DFT results

Mn$_{3}$Hf$_{5}$ (#123)
functional: PET-OMat-S (machine-learned potential)
conventional cell volume (8 atoms): 139.5 Å³

ThAsS (#129)
functional: r2SCAN+rVV10
unit cell volume: 133.9 Å³
number of atoms in the cell: 6
volume per atom: 22.31 Å³

Pb$_{2}$Ge$_{3}$Si$_{3}$ (#6)
functional: r2SCAN
volume of the unit cell (8 atoms): 204.0 Å³
volume per atom: 25.50 Å³

spinel Cr$_{2}$CdS$_{4}$ (#227)
functional: rev-vdW-DF2
unit-cell volume: 1076 Å³
number of atoms in the cell: 56